Computed values

According to PBEsol+SOC, D019 WCo3 (-3% biaxial strain in the (10-10) plane) has a magnetization M of 0.2 Bohr magnetons per atom.
According to hybrid DFT (HSE06), an Al_Zn center in tetragonal BeZnSn2As4 [I-4] has a (+/0) charge transition level above the VBM of 1.15 eV and a (+/0) charge transition level below the CBM of 0.00 eV.
At the DFT (r2SCAN) level, the (110) surface of CsSbO2 [C2/c] (ending in Cs over O, from the bulk band edges) shows an E_vac − E_VBM of 3.2 eV.
At the DFT (r2SCAN) level, monoclinic CaRhGe [P21/c] shows a number of 4d electrons per rhodium atom in filled states of 8.6, an occupied Rh 4d band centre relative to E_F of -2.36 eV, a number of 4s electrons per germanium atom in filled states of 1.5, an occupied Ge 4s band centre relative to E_F of -8.88 eV, a number of 4p electrons per germanium atom in filled states of 3.2 and an occupied Ge 4p band centre relative to E_F of -2.96 eV.